With DFT-r2SCAN, we obtain for Ca3SrSi2 (#26) a unit-cell volume of 348.7 Å³ and a number of formula units Z of 2.
Calculations on PtK3HS2O6Cl2 (#36) with DFT-r2SCAN yield a volume of the unit cell (60 atoms) of 1110 Å³.
With PET-OMat-S (machine-learned potential), we obtain for Ti2Ni2Cu2Al9 (P3m1) a volume of the unit cell of 234.8 Å³ and a number of formula units Z of 1.
With MACE-MPA-0 (machine-learned potential), we obtain for Sn2GeSiSe8 (Cmm2) a volume of the unit cell (24 atoms) of 618.1 Å³ and a volume per atom of 25.75 Å³.
With SCAN+rVV10, we obtain for La3YO4F4 (I4mm) a unit cell volume of 364.5 Å³ and a number of formula units Z of 2.
With DFT-PBEsol, we obtain for SnFe4Ti2C (#123) a cell volume of 91.52 Å³, a number of atoms in the cell of 8 and a volume per atom of 11.44 Å³.
With r2SCAN+rVV10, we obtain for BaLi2S2 (#164) a unit cell volume of 112.4 Å³ and a number of atoms in the cell of 5.
With DFT-PBEsol, we obtain for Ni3Pt4Cu (#139) a unit cell volume (Z = 2) of 207.1 Å³.
Calculations on LaH2I (#164) with HSE06+D3 yield a unit cell volume of 166.6 Å³ and a number of formula units Z of 2.
Calculations on Cr2CsP2 (#139) with DFT-PBEsol yield a volume of the conventional unit cell (10 atoms) of 222.6 Å³.
With DFT-r2SCAN, we obtain for B2 CdNd a unit-cell volume of 56.72 Å³ and a number of atoms in the cell of 2.
Calculations on CuRh3Mg4 (#166) with BEEF-vdW yield a unit cell volume (hexagonal axes) of 371.4 Å³, a number of formula units Z of 3 and a volume per atom of 15.48 Å³.
Calculations on Cs4TeSeS4 (#8) with vdW-DF-cx yield a conventional cell volume of 677.9 Å³ and a number of formula units Z of 2.
Calculations on CsCl-type OsZr with DFT-r2SCAN yield a cell volume (2 atoms) of 35.05 Å³.
With DFT-r2SCAN, we obtain for RhGa5 (I4/mcm) a unit cell volume (24 atoms) of 400.6 Å³.
Calculations on Li2ZrI6 (R-3) with HSE06+D3 yield a volume of the conventional unit cell (hexagonal axes) of 852.1 Å³ and a number of formula units Z of 3.
Calculations on Cd7S6Te (#166) with DFT-r2SCAN yield a unit cell volume (hexagonal axes) of 900.1 Å³, a number of atoms in the cell of 42 and a volume per atom of 21.43 Å³.
Calculations on CsC8 (P6/mmm) with r2SCAN+rVV10 yield a cell volume of 126.6 Å³ and a number of atoms in the cell of 9.
With r2SCAN+rVV10, we obtain for VTl2KO4 (#11) a volume of the unit cell of 304.8 Å³ and a number of formula units Z of 2.
Calculations on ordered Zr0.75Ti0.25S2 (#166) with r2SCAN+D3(BJ) yield a unit-cell volume (hexagonal axes) of 806.6 Å³, a number of atoms in the cell of 36 and a volume per atom of 22.40 Å³.
Calculations on TaScO4 (#88) with SevenNet-0 (machine-learned potential) yield a unit cell volume of 271.0 Å³ and a number of atoms in the cell of 24.
With DFT-PBEsol, we obtain for V2RhC (P63/mmc) a cell volume of 89.28 Å³ and a number of formula units Z of 2.
With DFT-PBEsol, we obtain for rock-salt YSb a cell volume V (Z = 4) of 228.9 Å³ and a volume per atom of 28.61 Å³.
With DFT (LDA), we obtain for GaLiSTe (#9) a unit cell volume (Z = 4) of 374.6 Å³.